First-principles data

crystal, space group, functional, dω_max/dP [cm-1/GPa], mode Grüneisen parameter of the highest-frequency phonon, minimum of −∂ln ω_i/∂ln V over modes with ω_i ≥ 50 cm-1, bulk modulus (K) [GPa]
Ca3SiO, Imma, DFT-r2SCAN, 9.9, 1.63, -1.6, 65
ZrCoP, "Pnma, orthorhombic", DFT-r2SCAN, 3.3, 1.68, 1.41, 205